Formula	Space group	System	Method	Result	measured
C5Ta4Tb	R-3m, rhombohedral	-	PBEsol, quasi-harmonic to first order, at constant pressure, with the electrons' part, if any	molar heat capacity Cp at 300 K using the PBEsol functional 190 J/(mol K)	-
ordered GaSb0.25As0.75	P-43m, cubic	-	DFT-PBEsol	directionally averaged linear coefficient of thermal expansion (CTE) at 300 K 6.392 ppm/°C; Grüneisen γ(300 K) 0.759; heat capacity at constant pressure (300 K) 47.06 J/(mol K); S_298.15 69.28 J/(mol K)	-
CaN8	Im-3m, cubic	-	r2SCAN, harmonic, at constant volume	harmonic heat capacity at 298 K by r2SCAN 171.9 J/(mol K)	-
Li2O6TiW	R3, rhombohedral	-	a learned potential, harmonic, on a structure that the potential relaxed and DFT didn't	upper edge divided by lower edge of the lowest-frequency gap in the phonon spectrum computed with a machine-learning force field (1 without a gap) 1.11; ZPE (MLIP) 73.9 meV per atom; vibrational contribution to the entropy at T = 298 K (ML potential) 165 J/(mol K)	-
beta-HgS	-	-	DFT-PBEsol	directionally averaged linear coefficient of thermal expansion (CTE) at 300 K 2.555 ppm/°C; Grüneisen γ(300 K) 0.302; heat capacity at constant pressure (300 K) 47.00 J/(mol K); S_298.15 87.68 J/(mol K)	linear thermal expansion coefficient = 7.7 10⁻⁶/K (zincblende, 300 K), heat capacity = 48.8 J/(mol K) (sphalerite, 300 K), standard entropy = 83.3 J/(mol K) (β (metacinnabar, zincblende), 298 K)
AlHo2Sn2	P4/mbm, tetragonal	-	a learned potential, quasi-harmonic to first order, at constant pressure, on a structure that the potential relaxed and DFT didn't	molar heat capacity Cp at 300 K using a machine-learning force field 125.0 J/(mol K)	-
Ba2Cl6Pb	P-62m, hexagonal	-	PET-MAD, harmonic (on a structure that the potential relaxed and DFT didn't)	upper edge divided by lower edge of the lowest-frequency gap in the phonon spectrum computed with a machine-learning force field (1 without a gap) 1; ZPE (MLIP) 22.0 meV per atom; vibrational contribution to the entropy at T = 298 K (ML potential) 382.5 J/(mol K); harmonic heat capacity at 298 K by a learned potential 217.8 J/(mol K)	-
Al2As3In	P3m1, trigonal	-	PET-OMAD-S (machine-learned potential)	frequency of the lowest Γ-point optical mode (negative values denote imaginary frequencies) 43.31 cm⁻¹; directionally averaged linear coefficient of thermal expansion (CTE) at 300 K 3.822 ppm/°C; linear thermal expansivity normal to the c-axis at 300 K 4.167 ppm/°C; αc at 300 K 3.131 ppm/°C; Grüneisen γ(300 K) 0.463; heat capacity at constant pressure (300 K) 136.98 J/(mol K)	-
NbSnTa	Cmcm, orthorhombic	element: Sn	a learned potential, harmonic, on a structure that the potential relaxed and DFT didn't	upper edge divided by lower edge of the lowest-frequency gap in the phonon spectrum computed with a machine-learning force field (1 without a gap) 1; ZPE (MLIP) 28.4 meV per atom; vibrational contribution to the entropy at T = 298 K (ML potential) 103.5 J/(mol K); centroid of the Sn partial VDOS from a machine-learned force field (MLFF) 147 cm⁻¹; single-axis rms vibrational amplitude of tin at 298 K with a machine learning interatomic potential 0.065 Å	-
CsSe3YZn	Cmcm, orthorhombic	element: Cs	PBEsol, harmonic, at constant volume	vibrational heat capacity at 298 K from PBEsol harmonic phonon calculations 144.6 J/(mol K)	-
Cu3Au-type Ag3Au	-	-	PET-OMAD-S (machine-learned potential)	frequency of the lowest Γ-point optical mode (negative values denote imaginary frequencies) 104.0 cm⁻¹; directionally averaged linear coefficient of thermal expansion (CTE) at 300 K 15.48 ppm/°C; Grüneisen γ(300 K) 2.353; heat capacity at constant pressure (300 K) 100.36 J/(mol K); S_298.15 167.52 J/(mol K)	-
ClIn	Cmcm, orthorhombic	-	DFT-PBEsol	frequency of the lowest Γ-point optical mode (negative values denote imaginary frequencies) 24.30 cm⁻¹; directionally averaged linear coefficient of thermal expansion (CTE) at 300 K 43.70 ppm/°C; Grüneisen γ(300 K) 1.899; heat capacity at constant pressure (300 K) 52.78 J/(mol K); S_298.15 103.64 J/(mol K)	ClIn (P213): heat capacity = 51.5 J/(mol K) (298 K), standard entropy = 22.7 cal/(mol K) (298 K)
BCTi2	R-3m, rhombohedral	-	PBEsol, quasi-harmonic to first order, at constant pressure	molar heat capacity Cp at 300 K using the PBEsol functional 68.4 J/(mol K)	-
TiNbAl6	P4/mmm	-	PET-MAD, by thermodynamic integration	m.p. (universal ML force field) 1843 K; uMLIP-predicted latent heat of melting 276.0 kJ/mol; volume change on melting (universal potential) 10.3 %	-
δ-Ni3Sb	-	-	r2SCAN, harmonic, at constant volume	harmonic heat capacity at 298 K by r2SCAN 94.4 J/(mol K)	-
Ac2CuRbS3Se	Cmcm, orthorhombic	element: Cu	PBEsol, harmonic, at constant volume	vibrational heat capacity at 298 K from PBEsol harmonic phonon calculations 190.4 J/(mol K)	-
antifluorite Rb2Se	Fm-3m	-	DFT-PBEsol	frequency of the lowest Γ-point optical mode (negative values denote imaginary frequencies) 77.76 cm⁻¹; directionally averaged linear coefficient of thermal expansion (CTE) at 300 K 28.37 ppm/°C; Grüneisen γ(300 K) 1.350; heat capacity at constant pressure (300 K) 76.47 J/(mol K); S_298.15 156.00 J/(mol K)	heat capacity = 74.7 J/(mol K) (powder, 298.15 K, from fit to data at 310-800 K, differential scanning calorimetry)
cryolite-type CrF6Na3	-	element: Cr	PET-OMat, harmonic (on a structure that the potential relaxed and DFT didn't)	upper edge divided by lower edge of the lowest-frequency gap in the phonon spectrum computed with a machine-learning force field (1 without a gap) 1.22; ZPE (MLIP) 45.9 meV per atom; vibrational contribution to the entropy at T = 298 K (ML potential) 269 J/(mol K); harmonic heat capacity at 298 K by a learned potential 217 J/(mol K); centroid of the Cr partial VDOS from a machine-learned force field (MLFF) 330 cm⁻¹	-
Au2ZnZr	Fm-3m, cubic	temperature: 300	PET-OMAD, anharmonic (SCPH), at 300 K (on a structure that the potential relaxed and DFT didn't)	V(300 K) from SCPH with an ML potential 17.55 Å³ per atom; S_vib (300 K, SCPH, MLIP) 180.4 J/(mol K)	-
B1 FNa	-	-	DFT-PBE	directionally averaged linear coefficient of thermal expansion (CTE) at 300 K 33.82 ppm/°C; Grüneisen γ(300 K) 1.578; heat capacity at constant pressure (300 K) 47.78 J/(mol K); S_298.15 53.60 J/(mol K)	linear thermal expansion coefficient = 36 10⁻⁶/K (NaCl type), Grüneisen parameter = 1.57 (expansion), heat capacity = 46.8 J/(mol K) (298 K), standard entropy = 51.21 J/(mol K) (298 K)
CaAuPb	F-43m	-	r2SCAN, harmonic	r2SCAN first phonon gap ω_top/ω_bottom (no gap = 1) 1.87; zero-point energy (ZPE) calculated with r2SCAN 18.5 meV per atom; DFT (r2SCAN) vibrational entropy at T = 298 K 141.6 J/(mol K)	-
Li2N2Zr	P-3m1, trigonal	-	r2SCAN, harmonic	r2SCAN first phonon gap ω_top/ω_bottom (no gap = 1) 1; r²SCAN maximum phonon frequency ω_max 702 cm⁻¹; lowest zone-center optical phonon frequency from r2SCAN (imaginary modes shown as negative) 200 cm⁻¹; harmonic heat capacity at 298 K by r2SCAN 88.5 J/(mol K)	-
BaCdTl3	I4mm, tetragonal	element: Ba	a learned potential, harmonic, on a structure that the potential relaxed and DFT didn't	upper edge divided by lower edge of the lowest-frequency gap in the phonon spectrum computed with a machine-learning force field (1 without a gap) 1.22; ZPE (MLIP) 13.0 meV per atom; vibrational contribution to the entropy at T = 298 K (ML potential) 278.5 J/(mol K); centroid of the Ba partial VDOS from a machine-learned force field (MLFF) 62 cm⁻¹; single-axis rms vibrational amplitude of barium at 298 K with a machine learning interatomic potential 0.137 Å	-
BaMg5Sb4	I-4m2	element: Ba	PBEsol, harmonic	PBEsol first phonon gap edge ratio (upper/lower, 1 if gapless) 1.18; zero-point vibrational energy calculated with PBEsol 27.5 meV per atom; S_vib (298 K, PBEsol) 392 J/(mol K); average Ba vibrational frequency (PBEsol) 53 cm⁻¹; barium mean force constant ⟨F⟩ calculated with PBEsol 26 N/m; single-axis r.m.s. vibration amplitude of barium at 0 K calculated with the PBEsol functional 0.0507 Å	-
AlLi3P2	I-42d, tetragonal	-	PBEsol, harmonic	PBEsol first phonon gap edge ratio (upper/lower, 1 if gapless) 1; zero-point vibrational energy calculated with PBEsol 56.5 meV per atom; S_vib (298 K, PBEsol) 116.4 J/(mol K); vibrational heat capacity at 298 K from PBEsol harmonic phonon calculations 124.2 J/(mol K)	-
lonsdaleite (C)	P63/mmc	-	DFT-PBEsol	frequency of the lowest Γ-point optical mode (negative values denote imaginary frequencies) 521.9 cm⁻¹; directionally averaged linear coefficient of thermal expansion (CTE) at 300 K 1.026 ppm/°C; linear thermal expansivity normal to the c-axis at 300 K 0.984 ppm/°C; αc at 300 K 1.109 ppm/°C; Grüneisen γ(300 K) 0.746; heat capacity at constant pressure (300 K) 6.330 J/(mol K)	C (diamond, Fd-3m): linear thermal expansion coefficient = 1 10⁻⁶/K (298 K), Grüneisen parameter = 1.1 (derived from expansion, compressibility and heat capacity), heat capacity = 6.11 J/(mol K) (300 K, type IIa); C (graphite, P63/mmc): linear thermal expansion coefficient = 1 10⁻⁶/K (in the basal plane, mean coefficient), linear thermal expansion coefficient = 28 10⁻⁶/K (single crystal, along c)
Rb2PtO	P4/mbm	-	PET-MAD, harmonic (on a structure that the potential relaxed and DFT didn't)	upper edge divided by lower edge of the lowest-frequency gap in the phonon spectrum computed with a machine-learning force field (1 without a gap) 2.51; ZPE (MLIP) 26.6 meV per atom; vibrational contribution to the entropy at T = 298 K (ML potential) 179.6 J/(mol K); harmonic heat capacity at 298 K by a learned potential 93.2 J/(mol K)	-
Li8SnSr	R3m, rhombohedral	element: Sr	PBEsol, harmonic	PBEsol first phonon gap edge ratio (upper/lower, 1 if gapless) 1; zero-point vibrational energy calculated with PBEsol 39.4 meV per atom; S_vib (298 K, PBEsol) 305 J/(mol K); vibrational heat capacity at 298 K from PBEsol harmonic phonon calculations 225 J/(mol K); average Sr vibrational frequency (PBEsol) 58 cm⁻¹; single-axis r.m.s. vibration amplitude of strontium at 298 K calculated with the PBEsol functional 0.202 Å	-
matlockite-type BrFSr	-	-	PET-OMAD-S (machine-learned potential)	frequency of the lowest Γ-point optical mode (negative values denote imaginary frequencies) 88.56 cm⁻¹; directionally averaged linear coefficient of thermal expansion (CTE) at 300 K 24.37 ppm/°C; Grüneisen γ(300 K) 1.640; heat capacity at constant pressure (300 K) 73.47 J/(mol K); S_298.15 109.71 J/(mol K)	-
TiNbN2	P-6m2	-	PET-OMAD-S (machine-learned potential)	S_298.15 58.04 J/(mol K)	-
AlN	-	at 15 GPa	PET-OMAD-S (machine-learned potential)	S_298.15 19.902 J/(mol K)	AlN (P63mc) at ambient pressure: standard entropy = 20.2 J/(mol K) (single crystal, 298 K)
antifluorite K2O	-	-	PET-OMAD-S (machine-learned potential)	directionally averaged linear coefficient of thermal expansion (CTE) at 300 K 39.24 ppm/°C; Grüneisen γ(300 K) 2.025; heat capacity at constant pressure (300 K) 76.11 J/(mol K); S_298.15 106.17 J/(mol K)	heat capacity = 74.42 J/(mol K) (298 K), standard entropy = 94 J/(mol K) (298 K)